PBE predicts that Heusler Ni₂MnIn has a unit cell volume (Z = 4) of 221.9 Å³ and a volume per atom of 13.87 Å³.

HSE06 gives Mg₃Ag₂In in #123 (remark: doubtful: it relaxed to a cell whose proportions differ from the given one's by over 8%) a unit cell volume (6 atoms) of 119.3 Å³ and a volume per atom of 19.88 Å³.

PBEsol predicts that CuCPS in Cm has a unit cell volume of 576.6 Å³ and a number of atoms in the cell of 32.

r2SCAN predicts that RbSiF₅ in #62 has a unit cell volume (28 atoms) of 406.0 Å³ and a volume per atom of 14.50 Å³.

r²SCAN+rVV10 gives Cs₂LiLaAt₆ in #225 a unit cell volume (Z = 4) of 1912 Å³ and a volume per atom of 47.80 Å³.

r2SCAN gives Y₃Sb₂Te in #164 a unit cell volume of 178.8 Å³ and a number of atoms in the cell of 6.

r2SCAN gives NbRu₄Al₃ in #65 a unit cell volume (Z = 2) of 222.6 Å³.

r2SCAN predicts that Lu₃GaZr₂F₂₀ in #31 has a unit cell volume (Z = 2) of 866.8 Å³.

r2SCAN predicts that InGaNAs in Pm has a unit cell volume of 226.6 Å³ and a number of formula units Z of 3.

r²SCAN+rVV10 gives GeBiGa₃Te₇ in #156 a unit cell volume of 343.9 Å³ and a number of atoms in the cell of 12.

RPBE predicts that cubic ZrN has a unit cell volume (Z = 4) of 98.93 Å³.

r2SCAN predicts that KSnI3 in R-3 has a unit cell volume (hexagonal axes) of 1418 Å³, a number of formula units Z of 6 and a volume per atom of 47.28 Å³.

PBEsol predicts that GeSnSTe in #8 has a unit cell volume (16 atoms) of 400.1 Å³.

SevenNet-l3i5 (machine-learned potential) predicts that zinc-blende SnC has a unit cell volume of 131.8 Å³, a number of formula units Z of 4 and a volume per atom of 16.47 Å³.

HSE12s gives NbVC in #122 a unit cell volume (24 atoms) of 297.2 Å³.

r2SCAN predicts that La5Ge2Te in I4/mcm has a unit cell volume of 992.6 Å³ and a number of formula units Z of 4.

r²SCAN+U predicts that LiCr₂O₄ in #227 has a unit cell volume (56 atoms) of 552.2 Å³.

HSE06 predicts that Be₂B₂O₅ in #5 has a unit cell volume (Z = 4) of 246.2 Å³.

r²SCAN+rVV10 predicts that CsSnS3 in P-1 has a unit cell volume (Z = 2) of 301.7 Å³.

B3LYP predicts that CoTa2O6 in P42/mnm has a unit cell volume of 211.3 Å³ and a number of formula units Z of 2.

SevenNet-l3i5 (machine-learned potential) predicts that Cs₂PbZn₂S₄ in #12 has a unit cell volume of 525.5 Å³ and a number of atoms in the cell of 18.

HSE06 gives Na2TiMoO6 in R3 a unit cell volume (hexagonal axes) of 365.7 Å³, a number of formula units Z of 3 and a volume per atom of 12.19 Å³.

vdW-DF-C09 gives Pt₃Zn₂Al in #65 a unit cell volume (Z = 2) of 169.8 Å³.

PBE gives Nd₂RuOs₃B₄ in #5 a unit cell volume of 303.2 Å³ and a number of formula units Z of 2.